According to r²SCAN, Cd8SeS3Te4 (Pm) (remark: doubtful: it includes the strain energy of another functional's geometry) has an energy of mixing ΔE_mix (reference states: Cd2SeTe and Cd2STe, both in space group R3m) of 0.538 meV atom⁻¹.